First-principles data

* GaCu₂Sc₈ in C2/m: DFT (r2SCAN) shear modulus 32.9 GPa, Young modulus 84.8 GPa, Poisson ratio 0.29, mass density 4.01 g cm⁻³, bulk modulus 66.4 GPa, universal elastic anisotropy (AU) 0.51
* InAlN (25% In)/AlGaN (31.25% Al) heterojunction, coherently strained to (0001)-oriented In₀.₀₆₂₅Ga₀.₉₃₇₅N: HSE06 + spin-orbit coupling calculated band gap of the first layer 3.567 eV, calculated band gap of the second layer 3.680 eV
* IO₂F in P2₁2₁2₁: r2SCAN + spin-orbit coupling valence-band spin-splitting energy 29 meV, k-linear spin-splitting coefficient of the valence band 0.23 eV Å, magnitude of the conduction-band spin splitting 110 meV, k-linear conduction-band spin-splitting coefficient 0.67 eV Å
* AgYCaS₃ in C2/m: DFT (r2SCAN) average Bader volume of Ag 19.9 Å3, average Bader volume of Ca 14.1 Å3, average Bader volume of Y 14.2 Å3, average Bader volume of S 28.1 Å3
* CuAgSb in F4̄3m, biaxially strained by -1.5% in the (001) plane: DFT (PBEsol) frequency of the lowest Γ-point optical mode (negative values denote imaginary frequencies) 105.8 cm-1
* Al₅AgTe₈ in P4̄2m: phonons at Γ and the response to a field (r2SCAN+rVV10) static dielectric constant εs (AMSET input) 9.5, effective PO phonon energy ħω_PO 29 meV
* Y2Ru5GeSi2 in P4/mbm: DFT (r2SCAN) 4d orbital population per Y atom (occupied states) 2.0, centre of gravity of the occupied Y 4d states with respect to the Fermi energy -2.58 eV, 4d orbital population per Ru atom (occupied states) 7.5, centre of gravity of the occupied Ru 4d states with respect to the Fermi energy -2.27 eV, 4s orbital population per Ge atom (occupied states) 1.3, centre of gravity of the occupied Ge 4s states with respect to the Fermi energy -9.22 eV
* LaMgAg2 in Amm2: DFT (r2SCAN) density of states at the Fermi energy 0.84 per eV per atom
* CoV₂O₆·2H₂O in Pnma: r2SCAN+U 3d orbital population per Co atom (occupied states) 7.1, occupied Co 3d band center relative to the valence band maximum -2.20 eV, 3d orbital population per V atom (occupied states) 2.9, occupied V 3d band center relative to the valence band maximum -3.90 eV, 2p orbital population per O atom (occupied states) 4.9, occupied O 2p band center relative to the valence band maximum -3.30 eV
* IrMoTi₂ in Fm3̄m, Mössbauer hyperfine parameters of 193Ir: DFT (r2SCAN) isomer shift (IS) at the Ir site relative to Ir metal 1.67 mm/s, iridium quadrupole splitting Δ 0.00 mm/s
* La2Pd4AuGe3 in P-4m2: DFT (r2SCAN) density of states at the Fermi energy 0.58 per eV per atom
* Hf₂Sr₃O₇ in Ccce: DFT (r2SCAN) bulk modulus 140 GPa
* Zn₃HgS₄ in Amm2: DFT (PBEsol) V/N 21 Å³ per atom
* amorphous Nb72Ge14Zr14 oxide: r2SCAN+rVV10 (remark: a learned potential made the glass) ρ 4.349 g cm⁻³, Young modulus 72.816 GPa, average number of nearest neighbors per cation 5.472, avg. bond length 1.957 Å, formation energy -2.792 eV per atom
* Fe₁₀ScSi₂ in Immm: DFT (r2SCAN) volume dependence of the magnetic moment, ∂ln m/∂ln V 0.90, bulk modulus 144 GPa
* SrBi2B4O10 in P-1: r2SCAN + spin-orbit coupling valence-band spin-splitting energy 0.00 meV, k-linear spin-splitting coefficient of the valence band 0.00 eV Å, magnitude of the conduction-band spin splitting 0.00 meV, k-linear conduction-band spin-splitting coefficient 0.00 eV Å